Simulation summary

PET-OMAD-S+D3(BJ) (machine-learned potential) gives Sb$_{2}$S$_{2}$Se (space group Pnnm) a unit cell volume of 248.4 Å³ and a number of atoms in the cell of 10.